{"compound": "CrO2", "space_group": "I-42d", "method": "r2SCAN+U", "density ρ [g cm⁻³]": 2.78, "E_hull (compound itself excluded from the hull) [meV atom⁻¹]": 274, "electronic DOS g(E_F) [per eV per atom]": 0.06, "measured": "CrO2 (P42/mnm): density 4.9 g/cm³"}
{"compound": "NaBa4Zn2Ga3Bi", "space_group": "P-6m2", "method": "r2SCAN meta-GGA", "density ρ [g cm⁻³]": 5.62, "E_coh [eV per atom]": 2.61, "electronic DOS g(E_F) [per eV per atom]": 0.206}